Crystal, Space group, Theory, Remark, Result
monoclinic LaBi3In4O12, Pm, hybrid DFT (HSE06), -, unit cell volume 275.8 Å³; number of atoms in the cell 20
rhombohedral V6AlN, R-3, DFT (r2SCAN), -, "unit cell volume (hexagonal axes, Z = 3) 303.9 Å³"
monoclinic LiAgSe, P21, PET-OMat-S+D3(BJ) (machine-learned potential), doubtful, unit cell volume 213.0 Å³; number of formula units Z 4
cubic BaCoP, P213, DFT (r2SCAN), -, unit cell volume 247.9 Å³; number of atoms in the cell 12; volume per atom 20.66 Å³
Cs2KRhCl6, Fm-3m, DFT (PBEsol), -, unit cell volume (40 atoms) 1163 Å³
SrZn2GaSi, I4mm, HISS, -, unit cell volume (Z = 2) 196.1 Å³
hexagonal vanadium diselenide, P-6m2, rVV10, -, unit cell volume (12 atoms) 250.2 Å³
monoclinic Ag3Au3Sn2, Pm, DFT (PBEsol), -, unit cell volume 146.5 Å³; number of atoms in the cell 8
tetragonal ScZrGe, I4/mmm, DFT (r2SCAN), -, unit cell volume 239.5 Å³; number of formula units Z 4; volume per atom 19.96 Å³
tetragonal Ti2GeAsTe2, P-4m2, SCAN+rVV10, -, unit cell volume 127.9 Å³; number of atoms in the cell 6
Mo3Re2Si3, I4/m, DFT (r2SCAN), -, unit cell volume (32 atoms) 444.5 Å³; volume per atom 13.89 Å³
rhombohedral Pd3Fe, R-3m, CHGNet 0.3.0 (machine-learned potential), -, unit cell volume (hexagonal axes) 175.8 Å³; number of formula units Z 3
rhombohedral Mg3Ti2, R-3m, TM, -, unit cell volume (hexagonal axes) 294.3 Å³; number of formula units Z 3
tetragonal UPd2Si2, I4/mmm, DFT (PBEsol), -, unit cell volume 163.6 Å³; number of atoms in the cell 10; volume per atom 16.36 Å³
tetragonal TaHfW3, I4mm, SevenNet-l3i5 (machine-learned potential), -, unit cell volume (Z = 2) 176.0 Å³; volume per atom 17.60 Å³
cubic Rb3OI, Pm-3m, WC, -, unit cell volume 170.1 Å³; number of atoms in the cell 5
cubic CuWMoAl, F-43m, EAM (force field), -, unit cell volume (Z = 4) 251.6 Å³
orthorhombic silver thioarsenate, Pmn21, r2SCAN+rVV10, -, unit cell volume (Z = 2) 348.8 Å³
cubic Tm3Ag3Sb4, I-43d, DFT (r2SCAN), -, unit cell volume (Z = 4) 952.8 Å³
MgLu2S4, Fd-3m, DFT (PBEsol), -, unit cell volume 1285 Å³; number of atoms in the cell 56; volume per atom 22.95 Å³
cubic MnCo2In, Fm-3m, DFT (r2SCAN), doubtful, unit cell volume (Z = 4) 216.8 Å³; volume per atom 13.55 Å³
tetragonal V3Al, P4/mmm, PET-OMAD-S (machine-learned potential), -, unit cell volume (Z = 1) 53.52 Å³; volume per atom 13.38 Å³
MgNiIr5CdB2, Cmmm, hybrid DFT (HSE06), -, unit cell volume (40 atoms) 516.4 Å³
Rb2NiBr2Cl2, Cmmm, DFT (r2SCAN), -, unit cell volume (Z = 2) 477.7 Å³; volume per atom 34.12 Å³